Simulation summary

r²SCAN run on Sr5VN5 [Pbcm, No. 57] finished: shear modulus = 42.6 GPa, Young's modulus = 109 GPa, Poisson's coefficient ν = 0.28, ρ_calc = 4.66 g/cc, bulk modulus B = 82.4 GPa, universal anisotropy factor A_U = 0.06
r²SCAN+rVV10 run on Cu2HgRuSe4 [P21] finished: cell volume per atom = 19.3 Å^3/atom
r²SCAN run on La2Sn2O7 pyrochlore, calculated at 300 K finished: force from third-order IFCs as % of that from second-order IFCs at classical thermal displacements = 14, Γ_4ph as a percentage of Γ_total for heat-carrying phonons = 5, percent of lattice heat conduction due to interband phonon tunneling = 6
r²SCAN run on CaAg2CuF6 [P21/c, No. 14] finished: electron effective mass along b = 8.1 mₑ, effective mass of electrons along the crystallographic a axis = 9.9 mₑ